PBEsol+DMFT at 600 K, paramagnetic predicts that scandium chromite [R3c, no. 161] (double counting: following, kelvin: 600) has a gap of the paramagnet by DMFT of 2.6 eV, a paramagnet's largest lasting local moment along one axis by DMFT of 2.9 μB and a largest instantaneous local moment along one axis by DMFT of 3.05 μB.

PBEsol+DMFT at 600 K, paramagnetic gives Sr2PbO4-type manganese orthogermanate (double counting: following, kelvin: 600) a gap of the paramagnet by DMFT of 3.2 eV, a paramagnet's largest lasting local moment along one axis by DMFT of 4.8 μB and a largest instantaneous local moment along one axis by DMFT of 4.86 μB.

PBEsol+DMFT at 600 K, paramagnetic predicts that orthorhombic CoLa$_{2}$O$_{4}$ [Cmce, no. 64] (double counting: following, kelvin: 600) has a gap of the paramagnet by DMFT of 1.6 eV, a paramagnet's largest lasting local moment along one axis by DMFT of 2.8 μB and a largest instantaneous local moment along one axis by DMFT of 2.86 μB.

PBEsol+DMFT at 600 K, paramagnetic gives CrAlLi$_{2}$O$_{4}$ [P2/m, no. 10] (double counting: following, kelvin: 600) a gap of the paramagnet by DMFT of 2.7 eV, a paramagnet's largest lasting local moment along one axis by DMFT of 2.9 μB and a largest instantaneous local moment along one axis by DMFT of 3.05 μB.